Calculated properties

Within r²SCAN, Y4Ru3Rh [Pmmm, #47] is found to have a rigidity modulus of 50.0 GPa, an elastic modulus of 132 GPa, a Poisson's ratio (μ) of 0.32, a density ρ of 8.07 g/cc, a bulk modulus of 119 GPa and a universal anisotropy factor A_U of 0.38.
Pb2SeS [R-3m, #166] was studied in r²SCAN, where its rigidity modulus equals 31 GPa and its elastic modulus equals 77 GPa.